Calculated properties

monoclinic Al₃Ag₂NaO₆ [#12] by r2SCAN+D4 => unit cell volume 242.0 Å³, number of formula units Z 2, volume per atom 10.08 Å³
tetragonal InBaLiAs₂ [#119] by r2SCAN+rVV10 => unit cell volume (Z = 2) 248.4 Å³, volume per atom 24.84 Å³